Simulation summary

Compound	Symmetry	System	Functional	Remark	net magnetization [μB/atom]
Rh3NiGa2	P-3m1	-	rVV10	-	0.23
MnRu2In3	P4/mmm	-	r2SCAN meta-GGA	-	0.63
RuCoNi2 (10-10)	R-3m	4.4 Å film	optPBE-vdW	-	0.73
PbTiO3	R-3	-	HSE06+D3	-	0.00
Co3Ni5	P2/m	-	DFT (PBEsol)	-	1.02
MnGe2	Pmmm	-	r2SCAN meta-GGA	-	0.00
Y6RhTe5	C2/m	-	r²SCAN+rVV10	-	0.08
RbBaPdF6	Imma	-	r2SCAN meta-GGA	-	0.00
BaNiTiS3	Cmcm	-	r2SCAN meta-GGA	-	0.02
Co3NiAlSi3	Pm	-	r2SCAN meta-GGA	the magnetic order is undecided	0.18
TiTaF7	I4/mmm	-	r²SCAN+U+rVV10	-	0.00
Li3US4	P2/c	-	r2SCAN meta-GGA	-	0.00
PbZn15Be16Se32	I-4	-	B3LYP	-	0.00
MnB4	Immm	+1.5% biaxial strain in the (001) plane	DFT (PBEsol)	-	0.11
SrEuW4O12	Pmm2	-	r²SCAN+U	-	0.33
CrRuP	Pnma	-	r2SCAN meta-GGA	-	0.00